First-principles data

When C24H18Cl4Mn2N12 (space group P-1) is calculated with r2SCAN+rVV10, the elastic tensor component C11 is 17.0 GPa, the elastic tensor component C12 is 12.6 GPa, the elastic tensor component C13 is 14.1 GPa, the elastic tensor component C22 is 23.0 GPa, the elastic tensor component C23 is 9.1 GPa and the elastic tensor component C33 is 31.5 GPa.
We ran r2SCAN meta-GGA on Ca3Al2N4 (space group Pnnm) and found that its elastic tensor component C44 is 89.5 GPa, its elastic tensor component C55 is 92.6 GPa and its elastic tensor component C66 is 91.4 GPa.